{"compound": "ZrF4·3H2O", "space_group": "P-1, no. 2", "method": "the Bethe-Salpeter equation for an X-ray absorption spectrum (on r²SCAN's bands)", "Bethe–Salpeter F 1s photoabsorption cross section at the lowest-energy peak [Mb]": 0.67}